DFT results

Measurements on CdTe (F-43m) find a thermal conductivity of 0.06 W/(cm K), or 6 W/(m K) (298 K, approximate value).
Q: What does r2SCAN+rVV10 give for sphalerite-type cadmium telluride (temperature: 300)?
A: The κ_L along c at 300 K (r2SCAN-BTE) is 5.51 W/mK.

Task: estimate the r2SCAN+rVV10 result for C6H12N6O10Zn in P-1, #2.
Answer: electron density-of-states effective mass 17 m_0, conduction band effective density of states N_c at 300 K 1.7e+21 per cm³, energy distance from the lowest conduction band to the next 0.08 eV, m_h* 2.6 m_0, DOS effective mass m*_DOS (holes) 12 m_0 and effective valence band density of states (300 K) 1e+21 per cm³

Task: estimate the DFT (r2SCAN) result for Ti2PtIn in P4/mmm, #123.
Answer: C11 182 GPa, C12 140 GPa, C13 121 GPa, C33 205 GPa, C44 88.3 GPa and C66 88.8 GPa

Q: What does DFT (r2SCAN) give for PdGaF6 in P-1?
A: The effective mass of electrons is 31.00 m_0.

Q: What does DFT (r2SCAN) give for KErW2O8 in C2/c?
A: The single-axis rms displacement u_rms (K, 298 K) is 0.118 Å, the single-axis rms displacement u_rms (Er, 298 K) is 0.071 Å, the single-axis rms displacement u_rms (W, 298 K) is 0.064 Å and the single-axis rms displacement u_rms (O, 298 K) is 0.089 Å.

Task: estimate the DFT (r2SCAN) result for Zr6MnAu2 in P-62m, #189.
Answer: logarithmic derivative of the magnetic moment with respect to volume 4.95 and bulk modulus 106 GPa

Task: estimate the DFT (r2SCAN) result for CrCuAu6 in P4/mmm, #123.
Answer: ρλ figure of merit along the worst transport axis 15.1 ×10⁻¹⁶ Ω m² and transport spin polarization P_t -9 %

Q: What does DFT (PBEsol) give for Cu3AsSe4 in P-43m, #215?
A: The wavenumber of the lowest-lying optical phonon at the Brillouin zone centre (negative if imaginary) is 59.98 cm⁻¹.